According to PBEsol, Fe$_5$Co$_2$Pt (R3m) (biaxial ε$_∥$ = +4.5%, (0001) plane) has a strain normal to the (0001) plane of -2.389 %.